PBEsol gives Ti2NbSn [Cmcm] (wavelength: 633, thickness: 10) a color coordinate b* of 3, a chroma of 3, a solar absorptivity of a planar surface of 43 %, a daylight transmittance at a film thickness of 10 nm of 20 %, a width of the hyperbolic energy window of 0.00 eV and a 633 nm reflectivity contrast between light polarizations of 6 points.
r2SCAN+rVV10 gives tetragonal Ta5W3 [P4/mmm, No. 123] (wavelength: 1800, thickness: 10) a color coordinate b* of 2, a chroma of 2, a solar absorptivity of a planar surface of 36 %, a daylight transmittance at a film thickness of 10 nm of 22 %, a width of the hyperbolic energy window of 0.00 eV and a 1800 nm reflectivity contrast between light polarizations of 11 points.